At the DFT (r2SCAN) level, monoclinic La₅RuIr₂ [#8] shows a cell volume V of 504.3 Å³ and a number of formula units Z of 2.

According to PBEsol+D3, CdI2-type MgI₂ [#164] has a volume of the unit cell of 99.72 Å³, a number of atoms in the cell of 3 and a volume per atom of 33.24 Å³.

At the DFT (r2SCAN) level, tetragonal FePdAs [#119] shows a volume of the conventional unit cell (6 atoms) of 96.96 Å³.

At the DFT-PBEsol level, tetragonal Ti₆CuRhPt₄ [#139] shows a volume of the conventional unit cell of 351.7 Å³ and a number of formula units Z of 2.

At the r2SCAN+rVV10 level, Co2WSi2 [Fmmm] shows a volume of the conventional unit cell (Z = 4) of 240.8 Å³ and a volume per atom of 12.04 Å³.

According to mBEEF, monoclinic MgZnSiO₄ [#10] has a cell volume (14 atoms) of 127.5 Å³ and a volume per atom of 9.110 Å³.

According to DFT-PBEsol, A15 Nb3Sn [Pm-3n] has a conventional cell volume (Z = 2) of 145.2 Å³ and a volume per atom of 18.14 Å³.

At the DFT (r2SCAN) level, sigma-phase Ta₂Al shows a cell volume V of 508.8 Å³ and a number of formula units Z of 10.

At the HSE12s level, tetragonal TaSi [#109] shows a unit-cell volume (Z = 4) of 134.5 Å³ and a volume per atom of 16.81 Å³.

At the DFT (LDA) level, trigonal ordered Sn₀.₃₇₅Ge₀.₂₅Si₀.₃₇₅ [#156] shows a volume of the conventional unit cell (8 atoms) of 203.5 Å³ and a volume per atom of 25.44 Å³.

At the Stillinger-Weber (force field) level, Cd2SSe [Pmc21] shows a volume of the conventional unit cell of 209.8 Å³ and a number of formula units Z of 2.

According to DFT-PBEsol, monoclinic Al₂Ga₂Se₃S₂ [#8] has a volume of the unit cell of 354.7 Å³ and a number of formula units Z of 2.

According to hybrid DFT (HSE06), triclinic Al₈V₇O₂₄(PO₄) [#1] has a unit-cell volume (Z = 1) of 503.8 Å³ and a volume per atom of 11.45 Å³.

According to PET-OMat-S (machine-learned potential), MnCdSeTe [P3m1] has a cell volume V of 97.56 Å³ and a number of atoms in the cell of 4.

At the DFT (r2SCAN) level, tetragonal RuIr₈ [#139] shows a cell volume (Z = 2) of 255.7 Å³.

According to DFT (r2SCAN), tetragonal YScGe [#129] has a cell volume (Z = 2) of 139.1 Å³.

At the DFT-PBEsol level, orthorhombic ordered Hf₀.₅Ti₀.₅O₂ [#65] shows a volume of the unit cell of 136.1 Å³ and a number of atoms in the cell of 12.

At the DFT-PBE level, hexagonal Tm₅NiPb₃ [#193] shows a cell volume V of 468.7 Å³ and a number of atoms in the cell of 18.

According to PET-MAD-S 1.6+D3(BJ) (machine-learned potential), Cd4Cl3FAt4 [I-42m] has a volume of the conventional unit cell (Z = 2) of 677.1 Å³.

At the hybrid DFT (HSE06) level, cubic Li₂Te [#215] shows a unit-cell volume of 259.3 Å³ and a number of atoms in the cell of 12.

According to MACE-MPA-0 (machine-learned potential), trigonal CsScMnCl₆ [#149] has a conventional cell volume (9 atoms) of 331.5 Å³.

At the WC level, Mg2Zn2STe3 [R3m] shows a cell volume (hexagonal axes) of 672.5 Å³ and a number of formula units Z of 3.

At the EAM (force field) level, trigonal AgCuAl [#156] shows a cell volume V (3 atoms) of 46.09 Å³.

According to r2SCANh, tetragonal LiBaIn₂Cl₅ [#111] has a cell volume V (9 atoms) of 298.4 Å³ and a volume per atom of 33.16 Å³.